Formula	Symmetry	Method	Result
tetragonal MgHf₂FeIr₂Al₂	P-4m2, #115	DFT (r2SCAN)	mean Mg Bader volume 5.4 Å^3; mean Hf Bader volume 13.4 Å^3; mean Fe Bader volume 14.5 Å^3; mean Ir Bader volume 30.7 Å^3; mean Al Bader volume 8.8 Å^3
hexagonal YIr₂Al₃	P6/mmm, #191	DFT (r2SCAN)	mean Y Bader volume 15.9 Å^3; mean Ir Bader volume 31.2 Å^3; mean Al Bader volume 8.0 Å^3
orthorhombic RbH₃Te	Pnnm, #58	DFT (r2SCAN)	mean Rb Bader volume 31.0 Å^3; mean H Bader volume 8.3 Å^3; mean Te Bader volume 52.0 Å^3
cubic Na₃SbS₄ (sodium thioantimonate)	I-43m, #217	DFT (r2SCAN)	mean Na Bader volume 10.2 Å^3; mean Sb Bader volume 17.6 Å^3; mean S Bader volume 34.2 Å^3
tetragonal CaNi₂Si₂	P4/nmm, #129	DFT (r2SCAN)	mean Ca Bader volume 12.3 Å^3; mean Ni Bader volume 15.3 Å^3; mean Si Bader volume 15.9 Å^3
rhombohedral BaAuAl₂	R3m, #160	DFT (r2SCAN)	mean Ba Bader volume 31.5 Å^3; mean Au Bader volume 38.9 Å^3; mean Al Bader volume 18.1 Å^3
NiPdIrO6	P-31c	r2SCAN+U	mean Ni Bader volume 9.1 Å^3; mean Pd Bader volume 10.6 Å^3; mean Ir Bader volume 10.6 Å^3; mean O Bader volume 10.9 Å^3
LiIrTeO6	P-31c	DFT (r2SCAN)	mean Li Bader volume 3.5 Å^3; mean Ir Bader volume 11.4 Å^3; mean Te Bader volume 9.1 Å^3; mean O Bader volume 13.6 Å^3
monoclinic BaIr₂Sb₂	P2₁/m, #11	DFT (r2SCAN)	mean Ba Bader volume 24.1 Å^3; mean Ir Bader volume 24.3 Å^3; mean Sb Bader volume 21.8 Å^3
hexagonal Pt₃IrO₈	P6₃mc, #186	DFT (r2SCAN)	mean Pt Bader volume 12.8 Å^3; mean Ir Bader volume 13.0 Å^3; mean O Bader volume 11.5 Å^3
trigonal Ag₆Mo₂O₇ClF₃	P3m1, #156	DFT (r2SCAN)	mean Ag Bader volume 18.8 Å^3; mean Mo Bader volume 9.7 Å^3; mean O Bader volume 13.2 Å^3; mean Cl Bader volume 21.0 Å^3; mean F Bader volume 12.5 Å^3
BiIn3Te2	I4/mmm	r2SCAN+rVV10	mean Bi Bader volume 35.1 Å^3; mean In Bader volume 23.6 Å^3; mean Te Bader volume 36.4 Å^3
monoclinic Y₄SiTeS₂	P2/m, #10	DFT (r2SCAN)	mean Y Bader volume 16.1 Å^3; mean Si Bader volume 34.0 Å^3; mean Te Bader volume 37.6 Å^3; mean S Bader volume 29.2 Å^3
tetragonal Ba₂Pd₄GaAs₃	P-4m2, #115	DFT (r2SCAN)	mean Ba Bader volume 24.4 Å^3; mean Pd Bader volume 20.3 Å^3; mean Ga Bader volume 16.8 Å^3; mean As Bader volume 21.3 Å^3
rhombohedral La₂Mg₁₆Sn	R3m, #160	DFT (r2SCAN)	mean La Bader volume 30.4 Å^3; mean Mg Bader volume 14.7 Å^3; mean Sn Bader volume 48.4 Å^3
Bi3InTa4O16	P1	DFT (r2SCAN)	mean Bi Bader volume 17.4 Å^3; mean In Bader volume 12.4 Å^3; mean Ta Bader volume 9.2 Å^3; mean O Bader volume 13.4 Å^3
CaFeP2O7	P21/c	r2SCAN+U	mean Ca Bader volume 12.0 Å^3; mean Fe Bader volume 10.1 Å^3; mean P Bader volume 2.8 Å^3; mean O Bader volume 14.7 Å^3
YbIrGe3	I4mm	DFT (r2SCAN)	mean Yb Bader volume 16.7 Å^3; mean Ir Bader volume 23.8 Å^3; mean Ge Bader volume 18.3 Å^3
triclinic Au₆GaGe	P-1, #2	DFT (r2SCAN)	mean Au Bader volume 20.0 Å^3; mean Ga Bader volume 13.2 Å^3; mean Ge Bader volume 15.0 Å^3
tetragonal Li₂Pt₂Zn₃Al	P-4m2, #115	DFT (r2SCAN)	mean Li Bader volume 3.2 Å^3; mean Pt Bader volume 27.1 Å^3; mean Zn Bader volume 13.9 Å^3; mean Al Bader volume 7.8 Å^3
tetragonal BaNi₂Zn₉	I4₁/amd, #141	DFT (r2SCAN)	mean Ba Bader volume 24.2 Å^3; mean Ni Bader volume 14.5 Å^3; mean Zn Bader volume 15.2 Å^3
hexagonal Ti₅Sn₃As	P6₃/mcm, #193	DFT (r2SCAN)	mean Ti Bader volume 12.1 Å^3; mean Sn Bader volume 27.5 Å^3; mean As Bader volume 20.6 Å^3
tetragonal MnAu₈Zn₅	I-4, #82	DFT (r2SCAN)	mean Mn Bader volume 11.8 Å^3; mean Au Bader volume 21.0 Å^3; mean Zn Bader volume 11.7 Å^3
monoclinic Na₂Zn₂(C₂O₄)₃·2H₂O	P2₁/c, #14	r2SCAN+rVV10	mean Na Bader volume 8.4 Å^3; mean Zn Bader volume 9.0 Å^3; mean H Bader volume 1.6 Å^3; mean C Bader volume 5.1 Å^3; mean O Bader volume 16.1 Å^3
tetragonal MgTi	P4/nmm, #129	DFT (r2SCAN)	mean Mg Bader volume 13.2 Å^3; mean Ti Bader volume 23.6 Å^3
monoclinic Zn₃In₂O₆	P2₁/m, #11	DFT (r2SCAN)	mean Zn Bader volume 10.3 Å^3; mean In Bader volume 12.9 Å^3; mean O Bader volume 13.5 Å^3
orthorhombic IrPd	Pmmn, #59	DFT (r2SCAN)	mean Ir Bader volume 15.1 Å^3; mean Pd Bader volume 13.9 Å^3
CsCePdS3	P21/m	r2SCAN+rVV10	mean Cs Bader volume 36.8 Å^3; mean Ce Bader volume 18.6 Å^3; mean Pd Bader volume 18.5 Å^3; mean S Bader volume 30.0 Å^3
cubic Cs₂LiAmAt₆	Fm-3m, #225	r2SCAN+rVV10	mean Cs Bader volume 44.5 Å^3; mean Li Bader volume 4.1 Å^3; mean Am Bader volume 22.9 Å^3; mean At Bader volume 57.7 Å^3
triclinic V₄O₅F₇	P1, #1	r2SCAN+U	mean V Bader volume 6.8 Å^3; mean O Bader volume 14.6 Å^3; mean F Bader volume 13.7 Å^3
monoclinic C₅H₃AgO₃	P2₁/c, #14	r2SCAN+rVV10	mean Ag Bader volume 19.2 Å^3; mean H Bader volume 5.8 Å^3; mean C Bader volume 9.2 Å^3; mean O Bader volume 13.5 Å^3
C26H28CdN4O8	P-1	r2SCAN+rVV10	mean N Bader volume 13.7 Å^3; mean H Bader volume 5.6 Å^3; mean Cd Bader volume 14.6 Å^3; mean C Bader volume 9.5 Å^3; mean O Bader volume 15.6 Å^3